Calculated properties

With r²SCAN, we obtain for Pd6GaSb (P4/mmm) a formation energy of -0.44 eV/atom.
Calculations on Cu15O8 (R-3m) with r²SCAN yield a width of the hyperbolic range of photon energy of 0.00 eV, a chroma C* of 8, a lightness L* of 57, a redness a* of 0.00, a yellowness b* of -8 and a least plasma energy over polarisations of 1.12 eV.
With r2SCAN shifted to the HSE06 gap, we obtain for CsO₈Se₂Tl (R-3) a refractive index at 589 nm (across c) of 1.79 and a refractive index at 589 nm (along c) of 1.80.
With HSE, we obtain for CdCuO₆Se₂ (P2₁/c) a formation energy of -0.89 eV/atom.
With r2SCAN+rVV10, we obtain for Rb2Ni2UTe4 (P-1) a distance to the next valence band of its spin of 0.08 eV.
With r²SCAN, we obtain for BiMgZnInO6 (R3) a volume of 11.8 Å³/atom.
With r2SCAN+U, we obtain for LaNiO₄Sr (Cmcm) a formation energy of -2.66 eV/atom.
With r²SCAN, we obtain for Ba4Ca2LaAgHf8O24 (Pm) a shear modulus of 88 GPa and a Young's modulus of 224 GPa.
With GGA-PBEsol, we obtain for Cs2RbKH4 (Cmmm) a bulk modulus of 11 GPa.
Calculations on Cs2CdO2 (I4/mmm) (on the lattice of Rb2CdO2) with GGA-PBEsol yield a computed band gap of 1.82 eV.
With r²SCAN, we obtain for CuIn₃Ir₂La₃ (P-62m) a formation energy of -0.69 eV/atom.
With r²SCAN, we obtain for Al₂RhY (Cmcm) a wavelength (dip in reflectance) of 470 nm and a reflectance (dip in reflectance) of 46 %.
With HSE, we obtain for Br₂CrFGa (P4/mmm) a sizes of the largest moments within atomic spheres (Cr) of 3.06 μB.
Calculations on Br₂Cl₂In₂Sn (C2/m) with rVV10 yield a volume of 32.6 Å³/atom.
With r2SCAN+rVV10, we obtain for TiAl(101) on a layered boron nitride-type BN(0001) substrate a spacing of 3.80 Å.
With r²SCAN, we obtain for Ca₇Hf₁₂HgO₃₂ (Cm) a shear modulus of 48 GPa and a Young's modulus of 128 GPa.
Calculations on Al₂Au₄GaY (R-3m) with r²SCAN yield an electrons per atom (filled shells, Ga 4p) of 2.4, a band centre from the Fermi level (filled shells, Ga 4p) of -3.97 eV, an electrons per atom (filled shells, Al 3p) of 2.3 and a band centre from the Fermi level (filled shells, Al 3p) of -4.15 eV.
Calculations on Ca₃Mg₄Y (P4/mmm) with r²SCAN yield a log moment slope with log volume of 0.19 and a hydrostatic bulk modulus of 30.0 GPa.
Calculations on Sr2MgGe2O7 (P-421m) with r²SCAN yield an energy above hull of 0.0 meV/atom, a cohesive energy of 5.36 eV/atom and a density of 4.27 g/cm³.
Calculations on CeF₆Na₂Rb (R3) with r2SCAN+U yield an energy above hull of 70 meV/atom and a density of 3.85 g/cm³.
With r2SCAN+rVV10, we obtain for the (100) surface plane of C₁₆H₈In₂O₁₀ (I4₁22) (terminated by H (out of In₂H), with a half layer of H₂O₄, 2 O, 2 In (out of In₂H) and 2 C beneath, from the bulk band edges) a surface ionization energy of 6.69 eV.
Calculations on CaNbGe3 (P63/mmc) with r²SCAN yield a mean Bader basin volume (Ca) of 14.1 Å³, a mean Bader basin volume (Nb) of 16.1 Å³ and a mean Bader basin volume (Ge) of 24.0 Å³.
With r2SCAN shifted to the HSE06 gap, we obtain for O₈Sn₃Zn₂ (C2/m) a refractive index at long wavelengths of 1.92, an electronic permittivity of 3.69, a refractive index at 589 nm of 1.96, a birefringence at long wavelengths of 0.076, a birefringence at 589 nm of 0.071 and a Abbe number of 26.
With r²SCAN, we obtain for the (010) surface plane of Pd₃ScSn (Cmcm) a surface energy of 1.43 J/m2.